First-principles data

1. Cd2WO4F2 (space group No. 42): r2SCAN+rVV10 theoretical density 6.93 g/cm3, cohesion energy 4.75 eV/atom
2. TiPdAu2 (space group Pmmn): DFT (r2SCAN) theoretical density 14.10 g/cm3, formation energy with respect to competing phases -4 meV/atom, cohesion energy 4.37 eV/atom, DOS at the Fermi level 0.37 per eV per atom